First-principles data

* SnCdAg4 (space group F-43m, #216): r2SCAN meta-GGA unit cell volume (Z = 4) 476.4 Å³, volume per atom 19.85 Å³
* Pt4MoS6Se4 (space group P3m1, #156): r2SCAN+rVV10 unit-cell volume 299.1 Å³, number of atoms in the cell 15, volume per atom 19.94 Å³